Computed values

At the the study of doping limits (r2SCAN, against HSE06's band edges) level, Cd2Zn3Se3S2 (P21) shows a p-type doping limit above the valence-band top of -0.35 eV, a n-type doping limit below the conduction-band bottom of -0.39 eV and a higher doping limit of -0.35 eV.

At the the study of doping limits (r2SCAN, against HSE06's band edges) level, Ho2SiO4Te (Pbcm) shows a p-type doping limit above the valence-band top of 0.06 eV and a n-type doping limit below the conduction-band bottom of 1.37 eV.

At the the study of doping limits (r2SCAN, against HSE06's band edges) level, LaB₃N₄ (P6̄2c) shows a p-type doping limit above the valence-band top of 0.88 eV, a n-type doping limit below the conduction-band bottom of -0.08 eV and a higher doping limit of 0.88 eV.

At the the study of doping limits (r2SCAN+rVV10, against HSE06's band edges) level, BeSiP₂ (I4̄2d) shows a p-type doping limit above the valence-band top of -0.01 eV and a n-type doping limit below the conduction-band bottom of -0.37 eV.

According to the study of doping limits (r2SCAN+rVV10, against HSE06's band edges), ZnIn₂SnN₄ (Pmn2₁) has a p-type doping limit above the valence-band top of 1.37 eV and a n-type doping limit below the conduction-band bottom of -1.02 eV.